hybrid DFT (HSE06) predicts that BaGe7Lu6O24 (P21/m) has a computed smallest direct gap of 5.54 eV and a computed E_g^SOC of 5.44 eV.